formula  symmetry  case  theory  result
ZnSiSb2  I-42d  -  HSE06+D3  theoretical band-gap energy 1.2 eV
CaAl₂Sn₂  #164  119Sn Mössbauer parameters  DFT-r2SCAN  isomer shift (IS) at the Sn site relative to CaSnO₃ or SnO₂ 1.85 mm/s; quadrupole splitting ΔEQ of Sn 0.04 mm/s; main component Vzz of the EFG tensor at Sn -0.53 ×10²¹ V/m²; Sn-site field-gradient asymmetry parameter 0.00
TiHSeCl  #160  -  r2SCAN+rVV10  magnitude of CQ(H) 0.047 MHz; highest nuclear quadrupole resonance frequency of hydrogen 0.035 MHz; main component Vzz of the EFG tensor at Se -6.22 ×10²¹ V/m²; Se-site field-gradient asymmetry parameter 0.00; main component Vzz of the EFG tensor at Cl 2.51 ×10²¹ V/m²; Cl-site field-gradient asymmetry parameter 0.00
C2/m Ga2O3(100) on F-43m GaN(110)  -  -  r2SCAN+rVV10  interfacial work of separation 1.81 J/m²; shortest interatomic distance across the interface 1.84 Å; interface dipole -0.171 eV